Calculated properties

According to AMSET without the carriers' screening of phonons (r2SCAN's bands fitted to HSE06's, with spin-orbit coupling), AgInTe4Zn2 [I-42m] has a Seebeck coefficient with 10¹⁹ electrons per cm³ at 900 K by AMSET of -173 μV/K and a rate at which polar phonons scatter electrons in the pure crystal at 900 K of 63.3 per ps.